DFT results

| compound | symmetry | functional | result |
|---|---|---|---|
| BaCu2SnSe4 | Ama2, #40 | HSE06+D3 | unit-cell volume 804.8 Å³; number of atoms in the cell 32 |
| Li2Ga | Cmcm | r²SCAN | unit-cell volume (12 atoms) 183.1 Å³; volume per atom 15.26 Å³ |
| Sc4Zr2In2ON | I4/mmm | optB86b-vdW | unit-cell volume 351.4 Å³; number of formula units Z 2 |
| SrCrF6 | Fm-3m | r²SCAN | unit-cell volume 606.0 Å³; number of formula units Z 4 |